r²SCAN+U gives CoO₅ScSr₂ (#4) a unit-cell volume (Z = 2) of 241.0 Å³ and a volume per atom of 13.39 Å³.